Within r²SCAN, rhombohedral Ru3OsSi4 [R-3m, rhombohedral] is found to have a net moment of 0.00 μB/formula unit.

monoclinic K2ReI4Cl2 [C2/m, monoclinic] was studied in r2SCAN+rVV10, where its total spin moment equals 0.00 μB/formula unit.

hexagonal MoH2 [P63mc, hexagonal] was studied in r2SCAN+rVV10, where its magnetic moment equals 0.00 μB per formula unit.

UO3 [P6/mmm] was studied in r²SCAN, where its total magnetic moment per formula unit equals 0.00 μB.